Computed values

Compound  Space group  System  Functional  Result
TaNbCo  P4/mbm  1 + 1 superlattice  DFT-PBEsol  bulk modulus K 227 GPa
CaZr2Zn9  R-3m  -  DFT-r2SCAN  density of electronic states at ε_F 0.44 per eV per atom